NaAlS$_{2}$ (P$\bar{3}$m1, #164) was studied in HSE06+BSE, where its binding energy of the lowest zero-momentum exciton equals 0.494 eV and its 589 nm refractive index with excitonic contributions included equals 2.452. NH$_{6}$AsO$_{4}$ (I$\bar{4}$2d, #122) was studied in GW (G0W0 from r2SCAN), where its theoretical smallest direct band-gap energy E$_{g}$,dir equals 8.03 eV, its Z factor at the valence band edge equals 0.80, its quasiparticle renormalization factor Z at the CBM equals 0.86, its theoretical band gap including spin-orbit coupling equals 7.90 eV and its theoretical lowest direct energy gap with spin–orbit effects equals 8.02 eV. Within r2SCAN, ScHfZr$_{4}$ (Immm, #71) is found to have a plasma energy ħω_p of 3.10 eV, a root mean square (RMS) electron velocity on the Fermi surface of 4.18 ×10⁵ m/s, a ρ·λ of 23.8 ×10⁻¹⁶ Ω m², a min. plasma freq. of 2.09 eV, a ħω_p (max) of 4.44 eV and a ρ × λ (best axis) of 13.6 ×10⁻¹⁶ Ω m². Ca$_{2}$SbAt (R$\bar{3}$m, #166) was studied in r2SCAN+rVV10, where its mean Bader charge on calcium atoms equals 1.44 e, its mean Bader charge on antimony atoms equals -2.01 e and its mean Bader charge on astatine atoms equals -0.86 e. Ir2Rh2Cu (Cm) (at 20 GPa) was studied in LDA, where its atomic volume equals 12.5 Å^3/atom. SrCdCo$_{2}$F$_{8}$ (Cmmm, #65) was studied in r2SCAN+U, where its ΔE$_{hull}$ equals 82 meV/atom and its density equals 4.54 g/cm^3. Ta$_{2}$NbMn$_{9}$ (P1, #1) was studied in r2SCAN, where its bulk modulus B$_{0}$ equals 100 GPa. AgCdGaTe$_{3}$ (Cm, #8) was studied in r2SCAN, where its slope of the VB edge energy vs. temperature at T = 300 K in a fixed cell equals -0.01 meV/K, its ZPR_v at fixed lattice constants equals 10 meV and its fixed-lattice ΔE$_{VBM}$(300 K) equals 5 meV.